ordered Hf0.75Ti0.25N (Pm-3m) by r2SCAN meta-GGA => convex hull distance ΔE_hull 42 meV per atom, cohesive energy of the solid 7.25 eV/atom, DOS at the Fermi level 0.35 per eV per atom, Sommerfeld constant without mass enhancement 1.64 mJ/(mol K²), volumetric mass density 11.89 g/cm^3, formation energy with SOC -1.878 eV/atom